Calculated properties

HSE06 + spin-orbit coupling run on InxAl1−xP (x = 0.5)/AlAs1−xPx (x = 0.4375) heterostructure grown on GaAs(001) finished: electron barrier from the first layer into the second = -0.215 eV, hole barrier from the first layer into the second = -0.071 eV, calculated first layer's gap = 2.199 eV, calculated second layer's gap = 1.914 eV
a dielectric-dependent hybrid + spin-orbit coupling run on PbSnO3/SrZrxSn1−xO3 (x = 0.75) heterostructure grown on PbSnO3(001) (remark: this method failed a lab check: barrier for electrons) finished: electron barrier from the first layer into the second = 2.175 eV
HSE06 + spin-orbit coupling run on Ge/Si0.71875Ge0.21875Sn0.0625 heterostructure grown on Si0.125Ge0.875(001) finished: electron barrier from the first layer into the second = -0.426 eV, hole barrier from the first layer into the second = 0.438 eV, calculated first layer's gap = 0.707 eV, calculated second layer's gap = 0.719 eV
a dielectric-dependent hybrid + spin-orbit coupling run on BaTiO3/LaxY1−xScO3 (x = 0.5) heterostructure grown on BaTiO3(001) (remark: this method failed a lab check: barrier for electrons) finished: electron barrier from the first layer into the second = 2.815 eV